Formula  Functional  Remark  Result
IrO2(110) on a BaS(100) substrate  r²SCAN+rVV10  this method failed a lab check: work of separation  work of separation W_sep 1.14 J/m2
TaN(10-11) [P-6m2] on a PbTi3O7(100) substrate  r²SCAN+rVV10  this method failed a lab check: work of separation  work of separation W_sep 2.48 J/m2
Ca3WO6(001) on an AlNbO4(001) substrate  r²SCAN+rVV10  -  work of separation W_sep 1.33 J/m2; shortest film–substrate distance 1.83 Å; potential step due to the interface dipole -1.49 eV
interface between Pd(111) and B-type pentoxide-type Nb2O5(100)  r²SCAN+rVV10  this method failed a lab check: a work of adhesion's change between two substrates  work of separation W_sep 1.06 J/m2; metal–substrate work of adhesion Wa (not exceeding 2σ_metal) 1.06 J/m2; equilibrium contact angle 116 °
Mg4Nb2O9(0001) on an InAs(111)A substrate  r²SCAN+rVV10  -  work of separation W_sep 1.01 J/m2; shortest film–substrate distance 2.39 Å; potential step due to the interface dipole -1.58 eV
W5Si3(100) on a BaHI(001) substrate  r²SCAN+rVV10  this method failed a lab check: work of separation  work of separation W_sep 0.72 J/m2
Mo(110) on a Gd3NbO7(100) substrate  r²SCAN+rVV10  this method failed a lab check: work of separation  work of separation W_sep 1.53 J/m2
Pd(111) on V2O5(001) (shcherbinaite structure)  r²SCAN+rVV10  this method failed a lab check: a work of adhesion's change between two substrates  work of separation W_sep 0.71 J/m2; metal–substrate work of adhesion Wa (not exceeding 2σ_metal) 0.71 J/m2; equilibrium contact angle 128 °
Ca(100) on a TiC(100) substrate  r²SCAN+rVV10  -  work of separation W_sep 1.53 J/m2; shortest film–substrate distance 2.50 Å; contact potential difference Φ(Ca) − Φ(TiC) -1.80 eV
I-42m Cu2ZnSiTe4(001) on Fm-3m MgO(100)  r²SCAN+rVV10  -  work of separation W_sep 0.59 J/m2; shortest film–substrate distance 2.04 Å; potential step due to the interface dipole 1.07 eV
P63/mmc MoS2(0001) on I-42d CuInSe2(110)  r²SCAN+rVV10  -  work of separation W_sep 0.242 J/m2; shortest film–substrate distance 3.29 Å; potential step due to the interface dipole 0.0285 eV
KTbS2(0001) on a BaWO4(101) substrate  r²SCAN+rVV10  -  work of separation W_sep 0.82 J/m2; shortest film–substrate distance 2.53 Å; potential step due to the interface dipole -1.74 eV
Xe(111) on a hexagonal BN(0001) substrate  r²SCAN+rVV10  -  work of separation W_sep 0.19 J/m2; shortest film–substrate distance 3.95 Å; potential step due to the interface dipole 0.06 eV
LaRhO3(001) on a BaSnO3(110) substrate  r²SCAN+rVV10  -  work of separation W_sep 3.15 J/m2; shortest film–substrate distance 2.05 Å; potential step due to the interface dipole -0.354 eV
P4/nmm BaZrN2(001) on F-43m GaAs(100)  r²SCAN+rVV10  -  work of separation W_sep 1.33 J/m2; shortest film–substrate distance 1.95 Å; potential step due to the interface dipole -3.52 eV
P6222 NbGe2(0001) on P42/ncm AuBr(001)  r²SCAN+rVV10  this method failed a lab check: work of separation  work of separation W_sep 0.47 J/m2